First-principles data

[DFT-r2SCAN] Co2La3Si3 (P2_1/m, #11): average net Bader charge per La atom = 1.29 e, average net Bader charge per Co atom = -0.71 e, average net Bader charge per Si atom = -0.81 e
[DFT-r2SCAN] BaNb(PO4)2 (C2/m): average net Bader charge per Ba atom = 1.72 e, average net Bader charge per Nb atom = 2.62 e, average net Bader charge per P atom = 3.89 e, average net Bader charge per O atom = -1.51 e
[DFT-r2SCAN] IrV6Si (Pm-3, #200): average net Bader charge per V atom = 0.65 e, average net Bader charge per Ir atom = -2.45 e, average net Bader charge per Si atom = -1.45 e
[r2SCAN+U+rVV10] CuUCl6 (C2/m): average net Bader charge per Cu atom = 0.73 e, average net Bader charge per U atom = 2.48 e, average net Bader charge per Cl atom = -0.54 e
[DFT-r2SCAN] Ag6Mg5Y (P2/m, #10): average net Bader charge per Y atom = 1.62 e, average net Bader charge per Mg atom = 1.53 e, average net Bader charge per Ag atom = -1.55 e
[DFT-r2SCAN] Au12Cu5Ca2 (R-3m, #166): average net Bader charge per Ca atom = 1.52 e, average net Bader charge per Cu atom = 0.29 e, average net Bader charge per Au atom = -0.38 e
[DFT-r2SCAN] NbCoRhGa (F-43m): average net Bader charge per Nb atom = 1.24 e, average net Bader charge per Co atom = -0.22 e, average net Bader charge per Rh atom = -1.18 e, average net Bader charge per Ga atom = 0.15 e
[r2SCAN+rVV10] AcSr2NaS4 (P2/m, #10): average net Bader charge per Na atom = 0.87 e, average net Bader charge per Sr atom = 1.52 e, average net Bader charge per Ac atom = 2.05 e, average net Bader charge per S atom = -1.49 e